Mg4Ag3Au (Im-3m) | MACE-MPA-0 (machine-learned potential) | unit cell volume 292.9 Å³ | number of formula units Z 2 | volume per atom 18.31 Å³
niobium tungsten telluride NbWTe4 (Pmn2_1) | PET-OMat-S (machine-learned potential) | cell volume (12 atoms) 326.3 Å³
hafnium nickel antimonide Hf6NiSb2 (P-62m) | r2SCAN | cell volume (Z = 1) 184.4 Å³
BiScO3 (bismuth scandate) (R3c) | LDA | volume of the unit cell (hexagonal axes, Z = 6) 396.5 Å³ | volume per atom 13.22 Å³
rocksalt calcium telluride (Fm-3m) | r2SCAN+rVV10 | cell volume (8 atoms) 255.8 Å³ | volume per atom 31.97 Å³
sodium zinc oxide Na2Zn2O3 (P4_32_12) | PBEsol | cell volume (28 atoms) 358.1 Å³
CeIn4Al3(BO3)8 (R-3) | HSE06 | volume of the conventional unit cell (hexagonal axes) 1178 Å³ | number of formula units Z 3
WC-type niobium nitride | SOGGA | unit cell volume (Z = 1) 21.13 Å³
lanthanum lutetium aluminum oxide LaLuAl2O6 (P4/mmm) | SevenNet-0 (machine-learned potential) | unit cell volume (Z = 1) 104.9 Å³ | volume per atom 10.49 Å³
Ga3AlPSb3 (P3m1) | PBEsol | cell volume 210.6 Å³ | number of atoms in the cell 8 | volume per atom 26.32 Å³
ordered Ba1.5Sr0.5SnTe3 (P1) | PET-MAD-S 1.6 (machine-learned potential) (remark: doubtful: the cells may differ in a second way, such as a distortion that only some of them made, so their differences needn't come from the stated change) | unit cell volume 477.1 Å³ | number of atoms in the cell 12
Zn3O2S (Imm2) | LDA | volume of the unit cell 161.5 Å³ | number of atoms in the cell 12
Zr-Ga compound Zr5Ga3 (P6_3/mcm) | r2SCAN | volume of the unit cell 327.0 Å³ | number of formula units Z 2
La-Mn-Pt compound LaMn7Pt24 (Pm-3m) | r2SCAN | volume of the unit cell (Z = 1) 494.4 Å³
Ca-Mg-Zn compound CaMgZn17 (R3m) | r2SCAN | cell volume (hexagonal axes, Z = 3) 884.1 Å³ | volume per atom 15.51 Å³
ilmenite-type LiTaO3 (R-3) | SevenNet-0 (machine-learned potential) | volume of the unit cell (hexagonal axes) 346.2 Å³ | number of formula units Z 6 | volume per atom 11.54 Å³